First-principles data

HfO₂ with a vacant four-coordinated site next to titanium and aluminum under Δμ(O) = −1.8 eV conditions by VASP (PBEsol, Makov-Payne) -> depth of the first electron 1.07 eV, optical depth of the first electron 1.97 eV, correlation energy U 0.485 eV